Simulation summary

Formula & Symmetry & Theory & Result \\
\hline
YGe3 & Cmcm & PET-OMAD, quasi-harmonic to first order (on a structure that the potential relaxed and DFT didn't) & α$_{L}$ (directional avg., 300 K, ML potential) 17.6 10⁻⁶/K; thermodynamic Grüneisen parameter at 300 K computed with a machine-learned interatomic potential 2.07; MLIP-predicted coefficient of thermal expansion α$_{a}$ at 300 K 24.4 10⁻⁶/K; coefficient of thermal expansion in the b direction at 300 K calculated with a machine learning interatomic potential 7.9 10⁻⁶/K; thermal expansion coefficient along the c axis at 300 K from a machine-learned potential 20.5 10⁻⁶/K \\
NaHgSb & F$\bar{4}$3m, no. 216 & PET-OMAD, quasi-harmonic to first order (on a structure that the potential relaxed and DFT didn't) & α$_{L}$ (directional avg., 300 K, ML potential) 27.5 10⁻⁶/K; thermodynamic Grüneisen parameter at 300 K computed with a machine-learned interatomic potential 1.92; MLIP-predicted coefficient of thermal expansion α$_{a}$ at 300 K 27.5 10⁻⁶/K; coefficient of thermal expansion in the b direction at 300 K calculated with a machine learning interatomic potential 27.5 10⁻⁶/K; thermal expansion coefficient along the c axis at 300 K from a machine-learned potential 27.5 10⁻⁶/K \\
Co2O3 & R-3c & PET-OMAD, quasi-harmonic to first order (on a structure that the potential relaxed and DFT didn't) & α$_{L}$ (directional avg., 300 K, ML potential) 5.4 10⁻⁶/K; average coefficient of linear thermal expansion between 300 and 1000 K from a machine-learned interatomic potential 7.4 10⁻⁶/K; MLIP-predicted coefficient of thermal expansion α$_{a}$ at 300 K 4.1 10⁻⁶/K; coefficient of thermal expansion in the b direction at 300 K calculated with a machine learning interatomic potential 4.1 10⁻⁶/K; thermal expansion coefficient along the c axis at 300 K from a machine-learned potential 8.0 10⁻⁶/K \\
Zr$_{4}$NbZn$_{3}$ & Im$\bar{3}$m, no. 229 & a learned potential, quasi-harmonic to first order, on a structure that the potential relaxed and DFT didn't & α$_{L}$ (directional avg., 300 K, ML potential) 9.2 10⁻⁶/K; average coefficient of linear thermal expansion between 300 and 1000 K from a machine-learned interatomic potential 9.5 10⁻⁶/K; thermodynamic Grüneisen parameter at 300 K computed with a machine-learned interatomic potential 1.46; MLIP-predicted isochoric thermal pressure coefficient at 300 K 3.07 MPa/K; MLIP-predicted coefficient of thermal expansion α$_{a}$ at 300 K 9.2 10⁻⁶/K; coefficient of thermal expansion in the b direction at 300 K calculated with a machine learning interatomic potential 9.2 10⁻⁶/K \\
LuMnRh$_{2}$ & Fm$\bar{3}$m, no. 225 & a learned potential, quasi-harmonic to first order, on a structure that the potential relaxed and DFT didn't & α$_{L}$ (directional avg., 300 K, ML potential) 10.0 10⁻⁶/K; average coefficient of linear thermal expansion between 300 and 1000 K from a machine-learned interatomic potential 10.4 10⁻⁶/K; thermodynamic Grüneisen parameter at 300 K computed with a machine-learned interatomic potential 1.74; MLIP-predicted isochoric thermal pressure coefficient at 300 K 4.27 MPa/K; MLIP-predicted coefficient of thermal expansion α$_{a}$ at 300 K 10.0 10⁻⁶/K; coefficient of thermal expansion in the b direction at 300 K calculated with a machine learning interatomic potential 10.0 10⁻⁶/K \\
MoZn$_{9}$ & R$\bar{3}$m, no. 166 & a learned potential, quasi-harmonic to first order, on a structure that the potential relaxed and DFT didn't & α$_{L}$ (directional avg., 300 K, ML potential) 18.3 10⁻⁶/K; thermodynamic Grüneisen parameter at 300 K computed with a machine-learned interatomic potential 2.02; MLIP-predicted isochoric thermal pressure coefficient at 300 K 5.53 MPa/K; MLIP-predicted coefficient of thermal expansion α$_{a}$ at 300 K 17.9 10⁻⁶/K; coefficient of thermal expansion in the b direction at 300 K calculated with a machine learning interatomic potential 17.9 10⁻⁶/K; thermal expansion coefficient along the c axis at 300 K from a machine-learned potential 19.0 10⁻⁶/K \\
Li$_{2}$Ti$_{3}$CuBi$_{3}$ & P6$_{3}$/mcm, no. 193 & a learned potential, quasi-harmonic to first order, on a structure that the potential relaxed and DFT didn't & α$_{L}$ (directional avg., 300 K, ML potential) 15.4 10⁻⁶/K; thermodynamic Grüneisen parameter at 300 K computed with a machine-learned interatomic potential 1.63; MLIP-predicted isochoric thermal pressure coefficient at 300 K 3.29 MPa/K; MLIP-predicted coefficient of thermal expansion α$_{a}$ at 300 K 13.7 10⁻⁶/K; coefficient of thermal expansion in the b direction at 300 K calculated with a machine learning interatomic potential 13.7 10⁻⁶/K; thermal expansion coefficient along the c axis at 300 K from a machine-learned potential 18.8 10⁻⁶/K \\
MgPd$_{3}$ & Pm$\bar{3}$m, no. 221 & a learned potential, quasi-harmonic to first order, on a structure that the potential relaxed and DFT didn't & α$_{L}$ (directional avg., 300 K, ML potential) 12.3 10⁻⁶/K; average coefficient of linear thermal expansion between 300 and 1000 K from a machine-learned interatomic potential 12.8 10⁻⁶/K; thermodynamic Grüneisen parameter at 300 K computed with a machine-learned interatomic potential 2.07; MLIP-predicted isochoric thermal pressure coefficient at 300 K 5.43 MPa/K; MLIP-predicted coefficient of thermal expansion α$_{a}$ at 300 K 12.3 10⁻⁶/K; coefficient of thermal expansion in the b direction at 300 K calculated with a machine learning interatomic potential 12.3 10⁻⁶/K \\
Y$_{4}$Ge$_{3}$ & I$\bar{4}$3d, no. 220 & a learned potential, quasi-harmonic to first order, on a structure that the potential relaxed and DFT didn't & α$_{L}$ (directional avg., 300 K, ML potential) 9.5 10⁻⁶/K; average coefficient of linear thermal expansion between 300 and 1000 K from a machine-learned interatomic potential 9.8 10⁻⁶/K; thermodynamic Grüneisen parameter at 300 K computed with a machine-learned interatomic potential 1.31; MLIP-predicted isochoric thermal pressure coefficient at 300 K 2.13 MPa/K; MLIP-predicted coefficient of thermal expansion α$_{a}$ at 300 K 9.5 10⁻⁶/K; coefficient of thermal expansion in the b direction at 300 K calculated with a machine learning interatomic potential 9.5 10⁻⁶/K \\
La$_{3}$ScO & Pm$\bar{3}$m, no. 221 & PET-OMat, quasi-harmonic to first order, on a structure that the potential relaxed and DFT didn't & α$_{L}$ (directional avg., 300 K, ML potential) 11.9 10⁻⁶/K; average coefficient of linear thermal expansion between 300 and 1000 K from a machine-learned interatomic potential 12.5 10⁻⁶/K; thermodynamic Grüneisen parameter at 300 K computed with a machine-learned interatomic potential 1.29; MLIP-predicted isochoric thermal pressure coefficient at 300 K 1.90 MPa/K; MLIP-predicted coefficient of thermal expansion α$_{a}$ at 300 K 11.9 10⁻⁶/K; coefficient of thermal expansion in the b direction at 300 K calculated with a machine learning interatomic potential 11.9 10⁻⁶/K \\
Zr$_{5}$Sb$_{3}$P & P6$_{3}$/mcm, no. 193 & a learned potential, quasi-harmonic to first order, on a structure that the potential relaxed and DFT didn't & α$_{L}$ (directional avg., 300 K, ML potential) 9.5 10⁻⁶/K; average coefficient of linear thermal expansion between 300 and 1000 K from a machine-learned interatomic potential 9.8 10⁻⁶/K; thermodynamic Grüneisen parameter at 300 K computed with a machine-learned interatomic potential 1.85; MLIP-predicted isochoric thermal pressure coefficient at 300 K 3.49 MPa/K; MLIP-predicted coefficient of thermal expansion α$_{a}$ at 300 K 6.8 10⁻⁶/K; coefficient of thermal expansion in the b direction at 300 K calculated with a machine learning interatomic potential 6.8 10⁻⁶/K \\
MgRh$_{5}$Zn$_{2}$B$_{2}$ & P4/mbm, no. 127 & a learned potential, quasi-harmonic to first order, on a structure that the potential relaxed and DFT didn't & α$_{L}$ (directional avg., 300 K, ML potential) 11.2 10⁻⁶/K; average coefficient of linear thermal expansion between 300 and 1000 K from a machine-learned interatomic potential 12.1 10⁻⁶/K; thermodynamic Grüneisen parameter at 300 K computed with a machine-learned interatomic potential 2.10; MLIP-predicted isochoric thermal pressure coefficient at 300 K 6.10 MPa/K; MLIP-predicted coefficient of thermal expansion α$_{a}$ at 300 K 12.9 10⁻⁶/K; coefficient of thermal expansion in the b direction at 300 K calculated with a machine learning interatomic potential 12.9 10⁻⁶/K \\